First-principles data

Formula & Space group & Case & Theory & Remark & Result \\
\hline
cyclododecasulfur (sulfur) & - & ε$_{biax}$ = +3% in the (001) plane & rev-vdW-DF2 & doubtful: the result may have an error that comes from the set-up or the analysis & CBM effective mass 0.80 m0 \\
Cs$_{2}$PbNpS$_{4}$ & P2/m & - & r2SCAN+rVV10 & - & separation of the two highest valence bands in the VBM spin channel 0.20 eV \\